DFT results

Q: What does r2SCAN with HSE06 band edges give for Zr5Si3 on InAs(110) (remark: this method failed a lab check: a barrier's change between two contacts on one III–V crystal; this method failed a lab check: a barrier's change between two nitrides or other such compounds on Si or Ge)?
A: The Schottky barrier to the conduction band is -0.440 eV and the Schottky barrier to the valence band is 0.689 eV.

Q: What does r²SCAN give for Ba3SrMg8 [P3m1, No. 156]?
A: The partial DOS of Ba 5d states at EF per eV and Ba atom is 1.31 and the partial DOS of Sr 4d states at EF per eV and Sr atom is 1.07.

Q: What does r²SCAN give for NbMn4Pt15 [P4/mmm, No. 123]?
A: The ħω_p is 3.79 eV, the RMS Fermi velocity is 3.56 ×10⁵ m/s, the resistivity–mean free path product (ρλ) is 14.1 ×10⁻¹⁶ Ω m², the lowest plasma frequency ωp is 3.20 eV, the largest principal plasma frequency is 4.06 eV and the product of bulk resistivity and mean free path (ρ0λ) along the optimal axis is 12.6 ×10⁻¹⁶ Ω m².

Q: What does r²SCAN give for Ba2(O2)F2 [C2/m, No. 12]?
A: The elastic stiffness constant C44 is 28.0 GPa, the elastic stiffness constant C55 is 36.9 GPa, the elastic stiffness constant C66 is 30.7 GPa, the elastic stiffness constant C15 is -5.7 GPa, the elastic stiffness constant C25 is 3.9 GPa and the elastic stiffness constant C35 is 3.5 GPa.

Task: estimate the r2SCAN+U+rVV10 result for MgNi3F8 [R-3m] (remark: without LO-TO splitting).
Answer: highest phonon wavenumber at q = 0 (without LO–TO splitting) 471 cm-1

Q: What does r2SCAN+U give for Y3CoO6 [Cmc2_1, No. 36]?
A: The calculated energy band gap is 1.99 eV.

Q: What does PET-MAD-S 1.6 (machine-learned potential) give for HfSnO4 [Cmmm] (at 3 GPa)?
A: The frequency of the lowest Γ-point optical mode (negative values denote imaginary frequencies) is 109.8 cm-1, the average κL at 300 K is 32.31 W m⁻¹ K⁻¹ and the isotopically pure lattice thermal conductivity κ_pure at 300 K, averaged over x, y and z is 32.95 W m⁻¹ K⁻¹.

Q: What does PBEsol give for In5Ga2As3Sb4 [R3m, No. 160]?
A: The frequency of the lowest Γ-point optical mode (negative values denote imaginary frequencies) is 21.78 cm-1, the average κL at 300 K is 6.293 W m⁻¹ K⁻¹, the κph(300 K) perpendicular to the c axis is 6.798 W m⁻¹ K⁻¹ and the isotopically pure lattice thermal conductivity κ_pure at 300 K, averaged over x, y and z is 6.318 W m⁻¹ K⁻¹.

Task: estimate the r2SCAN+rVV10 and r2SCAN result for In4SiS4 [Cc].
Answer: elastic stiffness constant C11 46.1 GPa, elastic stiffness constant C12 11.3 GPa, elastic stiffness constant C13 24.3 GPa, elastic stiffness constant C22 41.3 GPa, elastic stiffness constant C23 12.6 GPa and elastic stiffness constant C33 36.7 GPa

Task: estimate the r²SCAN result for an Al–vacancy defect pair (Al_Sc–V_O) in cubic Sc2O3.
Answer: lowest obtained energy ΔE_min at 3.68 Å defect spacing and charge +2, measured from the closest-pair configuration 0.90 eV, lowest obtained energy ΔE_min at 3.9 Å defect spacing and charge +2, measured from the closest-pair configuration 0.79 eV, lowest obtained energy ΔE_min at 4.16 Å defect spacing and charge +2, measured from the closest-pair configuration 0.80 eV, lowest obtained energy ΔE_min at 4.17 Å defect spacing and charge +2, measured from the closest-pair configuration 0.80 eV, lowest obtained energy ΔE_min at 4.18 Å defect spacing and charge +2, measured from the closest-pair configuration 0.88 eV and lowest obtained energy ΔE_min at 4.2 Å defect spacing and charge +2, measured from the closest-pair configuration 0.83 eV

Task: estimate the r2SCAN+rVV10 result for a (331) slab of vacancy-ordered double perovskite Rb2PdBr6 (top layer 2 Br (out of RbBr3), then RbBr (out of RbBr3) and Pd, from the bulk band edges).
Answer: surface electron affinity 6.12 eV

Q: What does r2SCAN+rVV10 give for K2Hg2Br5 [C2/m, No. 12]?
A: The Fermi-level DOS including spin-orbit effects is 0.07 per eV per atom.

Q: What does r2SCAN and r2SCAN+rVV10 give for Na2B2O4(OH)4·6H2O [P-1, No. 2]?
A: The static εr is 5.0.

Task: estimate the HSE06 result for a P atom occupying an O lattice site (P_O) (site 2 of 8) in Hf3ZrO8 [Pm, No. 6] (1 in 16) (remark: doubtful).
Answer: calculated largest gap near EF 1.513 eV

Task: estimate the r2SCAN+U result for Ca2BiFeO6 [C2/m, No. 12].
Answer: Vzz(Ca) -2.75 ×10²¹ V/m², electric field gradient asymmetry η at the calcium nucleus 0.52, absolute value of eQV_zz/h at the calcium nucleus 2.71 MHz, highest Ca NQR frequency 0.565 MHz, Vzz(Bi) -4.24 ×10²¹ V/m² and electric field gradient asymmetry η at the bismuth nucleus 0.80

Q: What does r2SCAN+rVV10 give for C15H16N2O6 [P2_1, No. 4]?
A: The n-type DOS effective mass is 8.4 mₑ, the CB effective density of states at 300 K is 6.1e+20 cm⁻³, the gap to the next-higher conduction band is 0.00 eV, the effective hole mass is 25 mₑ, the mh* (DOS) is 17 mₑ and the effective density of states at the valence band edge at 300 K is 1.7e+21 cm⁻³.

Q: What does r2SCAN+U give for SrNi2(PO4)2 [R-3, No. 148]?
A: The rigidity modulus is 54.6 GPa, the Young's modulus of elasticity is 134 GPa, the transverse contraction ratio is 0.23, the density ρ is 4.50 g/cm^3, the K is 69.6 GPa and the universal anisotropy index A^U is 1.1.

Q: What does r²SCAN give for Ra2AuO4 [I4/mmm, No. 139]?
A: The V/N is 17.4 Å³ per atom.

Q: What does PBEsol give for AuMg5 [P-62m]?
A: The frequency of the lowest Γ-point optical mode (negative values denote imaginary frequencies) is 79.46 cm-1.

Q: What does r²SCAN give for CsSn15Te15I [P1, No. 1]?
A: The rigidity modulus is 13 GPa and the Young's modulus of elasticity is 32 GPa.

Task: estimate the HSE06 result for a (110) slab of AuCu [Pm-3m, No. 221] (8.6 Å film).
Answer: work function Φ 4.96 eV

Task: estimate the PBEsol+SOC result for FePtNi [I4mm, No. 107].
Answer: density of states within about 0.2 eV of the Fermi energy 0.877 states/eV per atom, largest atomic spin magnetic moment 2.807 μ_B and largest orbital moment magnitude on any atom 0.060 μ_B

Task: estimate the r²SCAN result for Sr2ZrO4 [Pbam, No. 55].
Answer: energy above the ground-state hull 30 meV per atom, cohesive energy per atom 6.34 eV/atom and density ρ 5.23 g/cm^3

Q: What does r2SCAN+rVV10 give for La8CSe4S3 [R-3m, No. 166]?
A: The partial DOS of La 5d states at EF per eV and La atom is 0.65, the partial DOS of La 4f states at EF per eV and La atom is 0.13, the partial DOS of C 2p states at EF per eV and C atom is 0.085, the partial DOS of Se 4p states at EF per eV and Se atom is 0.065 and the partial DOS of S 3p states at EF per eV and S atom is 0.045.

Q: What does r²SCAN give for SmPtSi [I41md]?
A: The Fermi-level density of states is 0.62 per eV per atom.

Task: estimate the r²SCAN result for Pd6AuAs [C2/m].
Answer: interband part of Im ε(ω) at a photon energy of 0.5 eV 91, interband part of Im ε(ω) at a photon energy of 0.75 eV 52, interband part of Im ε(ω) at a photon energy of 1 eV 39, interband part of Im ε(ω) at a photon energy of 1.25 eV 32, interband part of Im ε(ω) at a photon energy of 1.5 eV 25 and interband part of Im ε(ω) at a photon energy of 2 eV 17

Task: estimate the r²SCAN result for KMnTe2 [I-4m2, No. 119].
Answer: calculated energy band gap 0.00 eV

Q: What does r2SCAN+rVV10 give for amorphous Hf89Al11 oxide (remark: a learned potential made the glass)?
A: The density ρ is 8.894 g/cm^3, the Young's modulus of elasticity is 141.415 GPa, the average cation coordination number is 6.176, the mean bond distance is 2.079 Å and the energy of formation from the elements is -3.673 eV/atom.

Q: What does HSE06 give for Ag4BiF10 [I4/m, No. 87]?
A: The calculated energy band gap is 0.00 eV.

Task: estimate the r²SCAN result for CaNi4P2 [P4_2/mnm, No. 136].
Answer: bulk resistivity times mean free path along the axis where the product is largest 15.8 ×10⁻¹⁶ Ω m²

Q: What does r²SCAN give for Er3Pt2Ga9 [Immm]?
A: The bulk modulus B is 102 GPa.

Task: estimate the r2SCAN + spin-orbit coupling result for holes in ZnGa2TeSe3 [P1].
Answer: Seebeck coefficient S at T = 600 K and doping concentration 1e+18 cm⁻³ 568 μV/K, Seebeck coefficient S at T = 600 K and doping concentration 1e+19 cm⁻³ 373 μV/K, Seebeck coefficient S at T = 600 K and doping concentration 1e+20 cm⁻³ 201 μV/K and Seebeck coefficient S at T = 600 K and doping concentration 1e+21 cm⁻³ 92 μV/K